Simulation summary

formula  space group  method  remark  formation energy per atom [eV atom⁻¹]
La3In  I4/mmm  DFT (r2SCAN)  -  -0.37
Y6SnTe5  C2/m  r2SCAN+rVV10  -  -1.50
Sm$_2$(CN$_2$)$_3$  R$\bar{3}$c, no. 167  hybrid DFT (HSE06)  -  -0.79
Pb$_2$CdSnTe$_4$  R3m, no. 160  DFT (r2SCAN)  -  -0.42
Li6MgPb2  P-3m1  DFT (r2SCAN)  -  -0.34
Sc2Hf2N3  C2/m  DFT (r2SCAN)  -  -1.77
LaZr$_2$N$_3$  P6$_3$/mmc, no. 194  DFT (r2SCAN)  -  -1.81
BaSe$_3$  Cmcm, no. 63  rev-vdW-DF2  -  -1.01
MgCdBe$_2$Te$_4$  P3m1, no. 156  WC  -  -0.40
orthorhombic Li₂HgGeO₄  Pmn2₁  hybrid DFT (HSE06)  -  -1.59
ZrSnN2  R3m  DFT (r2SCAN)  -  -0.76
Ni$_2$AgCuIn$_8$  P422, no. 89  PET-OMat-S (machine-learned potential)  -  -0.06
CaAl$_2$Te$_4$  P4/nbm, no. 125  DFT (r2SCAN)  -  -0.94
Cu(HSO$_4$)$_2$  P2$_1$/c, no. 14  r2SCAN+U  -  -1.30
Mg$_3$IrO$_6$  R$\bar{3}$, no. 148  OFR2  doubtful: it includes the strain energy of another functional's geometry  -1.89
GaSeBr  Pmn2$_1$, no. 31  r2SCAN+rVV10  -  -0.83
Ba$_4$CaZr$_5$O$_{15}$  Cmmm, no. 65  DFT (r2SCAN)  -  -3.55
Ta$_2$Cr$_3$Ge  Cmcm, no. 63  DFT (r2SCAN)  -  -0.12
NaHoP$_4$O$_{12}$  P2$_1$/c, no. 14  DFT (r2SCAN)  -  -2.66
Cr$_2$As  P4/nmm, no. 129  DFT (r2SCAN)  -  -0.20
Y$_2$Ir$_4$Ga$_3$Al  P$\bar{4}$m2, no. 115  DFT (r2SCAN)  -  -0.85
Ca5Ga2Bi  I4/mcm  DFT (r2SCAN)  -  -0.64
Co$_2$Ir$_4$GaAl  P4/mmm, no. 123  hybrid DFT (HSE06)  -  -0.58
Ca$_4$Bi$_6$O$_{13}$  Amm2, no. 38  DFT (r2SCAN)  -  -1.99
HfSnPt$_2$S$_8$  C2/c, no. 15  LAK  doubtful: it includes the strain energy of another functional's geometry  -0.79
Ca$_2$CoRhO$_6$  P$\bar{1}$, no. 2  r2SCAN+U  -  -1.94
VNiRh$_6$  I4/mmm, no. 139  DFT (r2SCAN)  -  -0.19
TaPd  Pmma, no. 51  DFT (LDA)  -  -0.31
brannerite-type CuV$_2$O$_6$  C2/m, no. 12  r2SCAN+U  -  -1.99
Sc$_2$In$_2$O  R$\bar{3}$m, no. 166  optPBE-vdW  -  -1.39
skutterudite RhAs$_3$  -  DFT-PBEsol  -  -0.46
YPt$_9$Ga$_2$  P4/mmm, no. 123  DFT (r2SCAN)  -  -0.65